PET-OMAD-S (machine-learned potential) gives Au2Ga2P2SbAs (space group P2) a conventional cell volume of 179.0 Å³ and a number of formula units Z of 1. rVV10 gives GeBi2Te4 (space group R-3m) a conventional cell volume (hexagonal axes, 21 atoms) of 712.0 Å³. optB88-vdW gives the lead cadmium tin sulfide Pb2CdSnS4 (space group R3m) a conventional cell volume (hexagonal axes) of 612.1 Å³, a number of atoms in the cell of 24 and a volume per atom of 25.50 Å³. r2SCAN+SOC gives the vanadium hafnium tantalum carbide VHfTaC3 (space group Imm2) a conventional cell volume (Z = 2) of 130.4 Å³. r²SCAN gives Sr3Cd2P2Se2 (space group R-3m) a conventional cell volume (hexagonal axes) of 728.7 Å³ and a number of atoms in the cell of 27. HSE predicts that Rb3CuC4 (space group R-3m) has a conventional cell volume (hexagonal axes) of 656.6 Å³ and a number of atoms in the cell of 24. r²SCAN predicts that intermetallic Hf4Co2CuRh (space group P4/mmm) has a conventional cell volume of 131.3 Å³, a number of formula units Z of 1 and a volume per atom of 16.41 Å³. r²SCAN gives intermetallic BaCaLa2Rh (space group P4/mmm) a conventional cell volume (Z = 1) of 193.1 Å³.